Calculated properties

compound; space group; theory; result; lab value
K3Nb(O2)4; I-42m; r²SCAN; "nearest neighbours (O–O) 1.48 Å; nearest neighbours (Nb–O) 2.00 Å; nearest neighbours (K–O) 2.67 Å"; -
Cd2ZnTe3; Cmc21; r²SCAN; "lowest optical phonon at the zone centre (negative if imaginary) 26.82 cm⁻¹; mean lattice thermal conductivity at 300 K 3.835 W/(m K); mean lattice thermal conductivity at 300 K with a single isotope of each element 3.887 W/(m K)"; -
NiIr3Zn4; Im-3m; r²SCAN; "shear modulus 90 GPa; Young's modulus 236 GPa"; -
famatinite In0.25Ga0.75As; -; LDA; computed band gap 0.18 eV; In0.25Ga0.75As (alloy, F-43m): band gap = 1.18 eV (film, strained on GaAs, optical measurement)